Simulation summary

La₂Pt₄Ga₃Sb (space group P4̄m2, No. 115) by r²SCAN → Sb 5p orbital occupancy per atom 3.2, DOS-weighted average of E − E_F over occupied Sb 5p states -4.31 eV
K₂PuZrS₄ (space group P2/m, No. 10) by r²SCAN → S 3p orbital occupancy per atom 4.8, DOS-weighted average of E − E_F over occupied S 3p states -4.07 eV
Na₃Zn₄F₁₂ (space group Im3̄, No. 204) by r²SCAN → Zn 3d orbital occupancy per atom 9.9, DOS-weighted average of E − E_F over occupied Zn 3d states -3.60 eV, F 2p orbital occupancy per atom 5.8, DOS-weighted average of E − E_F over occupied F 2p states -2.51 eV
Rb₂Pd₃S₄ (space group Fddd, No. 70) by r²SCAN → Rb 4p orbital occupancy per atom 6.0, Rb 4p-band center vs. VBM (occupied states) -11.12 eV, Pd 4d orbital occupancy per atom 8.9, Pd 4d-band center vs. VBM (occupied states) -2.48 eV, S 3p orbital occupancy per atom 4.7, S 3p-band center vs. VBM (occupied states) -2.90 eV
Sr₃NiPtO₆ (space group R3̄c, No. 167) by r2SCAN+U → Ni 3d orbital occupancy per atom 8.2, Ni 3d-band center vs. VBM (occupied states) -3.46 eV, Pt 5d orbital occupancy per atom 7.6, Pt 5d-band center vs. VBM (occupied states) -3.82 eV, O 2p orbital occupancy per atom 5.2, O 2p-band center vs. VBM (occupied states) -2.78 eV
PdAu₆Zn₂ (space group C2/m, No. 12) by r²SCAN → Pd 4d orbital occupancy per atom 9.5, DOS-weighted average of E − E_F over occupied Pd 4d states -2.79 eV, Au 5d orbital occupancy per atom 9.8, DOS-weighted average of E − E_F over occupied Au 5d states -4.56 eV, Zn 3d orbital occupancy per atom 10, DOS-weighted average of E − E_F over occupied Zn 3d states -7.66 eV
MoFe₁₄Al (space group Cmmm, No. 65) by r²SCAN → Mo 4d orbital occupancy per atom 5.4, DOS-weighted average of E − E_F over occupied Mo 4d states -3.18 eV, Fe 3d orbital occupancy per atom 6.8, DOS-weighted average of E − E_F over occupied Fe 3d states -2.44 eV, Al 3p orbital occupancy per atom 2.8, DOS-weighted average of E − E_F over occupied Al 3p states -3.73 eV
AuGeSi (space group Pmm2) by r²SCAN → Si 3p orbital occupancy per atom 2.8, DOS-weighted average of E − E_F over occupied Si 3p states -3.55 eV
AcInPuO₆ (space group P3̄1c, No. 163) by r2SCAN+U → Ac 5f orbital occupancy per atom 0.4, Ac 5f-band center vs. VBM (occupied states) -2.20 eV, Pu 6d orbital occupancy per atom 1.6, Pu 6d-band center vs. VBM (occupied states) -3.60 eV, Pu 5f orbital occupancy per atom 4.7, Pu 5f-band center vs. VBM (occupied states) -1.94 eV
RbZn₁₃ (space group Fm3̄c, No. 226) by r²SCAN → Rb 4p orbital occupancy per atom 6.0, DOS-weighted average of E − E_F over occupied Rb 4p states -11.61 eV, Zn 3d orbital occupancy per atom 10, DOS-weighted average of E − E_F over occupied Zn 3d states -7.73 eV
Sr8P5Se (space group I-4) by r2SCAN+rVV10 → P 3p orbital occupancy per atom 4.9, DOS-weighted average of E − E_F over occupied P 3p states -0.82 eV, Se 4p orbital occupancy per atom 5.4, DOS-weighted average of E − E_F over occupied Se 4p states -2.51 eV
B19 TiPd by r²SCAN → Ti 3d orbital occupancy per atom 2.8, DOS-weighted average of E − E_F over occupied Ti 3d states -1.77 eV, Pd 4d orbital occupancy per atom 9.2, DOS-weighted average of E − E_F over occupied Pd 4d states -3.81 eV